First-principles data

crystal, symmetry, method, result
NbNi₅Pd₃, Imm2, DFT-r2SCAN, conventional cell volume (18 atoms) 230.1 Å³
RbNaY₂Cl₈, P2/m, r²SCAN+rVV10, conventional cell volume 356.2 Å³; number of formula units Z 1
Pt₅Cu₆Ag, Cmmm, DFT-r2SCAN, conventional cell volume 325.9 Å³; number of formula units Z 2
Ru₄PdSi₅, P4/mmm, DFT-PBEsol, conventional cell volume 126.0 Å³; number of formula units Z 1
Li₇Mg₆Pd₆AgSn₇, R3, r²SCAN+rVV10, "conventional cell volume (hexagonal axes, Z = 3) 1393 Å³; volume per atom 17.20 Å³"
InAlPb2, P4/mmm, DFT-PBEsol, conventional cell volume 104.6 Å³; number of formula units Z 1
CdAl₂Te₄, Pc, r²SCAN+rVV10, conventional cell volume 453.0 Å³; number of atoms in the cell 14; volume per atom 32.36 Å³
Zr2IrCo3, R-3m, PET-OMat-S (machine-learned potential), "conventional cell volume (hexagonal axes, 18 atoms) 262.2 Å³"
H₄SnN₂F₂, C2/m, HSE06+D3(BJ), conventional cell volume (18 atoms) 166.8 Å³
BaCa4Te5, C2/m, r²SCAN+rVV10, conventional cell volume 682.4 Å³; number of formula units Z 2; volume per atom 34.12 Å³
Ba₂Au₇As, P4̄m2, DFT-r2SCAN, conventional cell volume 245.4 Å³; number of formula units Z 1
AuI₂Br, P1̄, r²SCAN+D4, conventional cell volume 285.1 Å³; number of formula units Z 2
GaAl₂BSb₄, Pmm2, DFT-PBEsol, conventional cell volume 207.2 Å³; number of atoms in the cell 8; volume per atom 25.89 Å³
dzharkenite (FeSe₂), -, r²SCAN+rVV10, conventional cell volume (12 atoms) 190.0 Å³
Ga₂Al₂P₃As, Fmm2, DFT-r2SCAN, conventional cell volume 671.5 Å³; number of formula units Z 4; volume per atom 20.99 Å³
In₃Ni₂, Immm, PET-OMat-S (machine-learned potential), conventional cell volume (10 atoms) 186.0 Å³
YPuAs₂, R3̄m, DFT-r2SCAN, conventional cell volume (hexagonal axes) 306.8 Å³; number of formula units Z 3; volume per atom 25.57 Å³
In₃Al₄As₇, R3m, HISS+SOC, conventional cell volume (hexagonal axes) 1041 Å³; number of atoms in the cell 42
SbF3, Ama2, B3LYP, conventional cell volume (Z = 4) 295.8 Å³; volume per atom 18.49 Å³
LiSc₂O₃H, Immm, MACE-MPA-0 (machine-learned potential), conventional cell volume (14 atoms) 122.5 Å³
RbAuSeS, Pmc2₁, SevenNet-l3i5 (machine-learned potential), conventional cell volume 232.3 Å³; number of atoms in the cell 8
CsPrCdTe₃, Cmcm, r²SCAN+rVV10, conventional cell volume 929.3 Å³; number of formula units Z 4
Ba₅Bi₂O₂, P4/mmm, HSEsol, conventional cell volume 298.3 Å³; number of formula units Z 1
D023 HfAl₃, -, AM05, conventional cell volume 268.0 Å³; number of formula units Z 4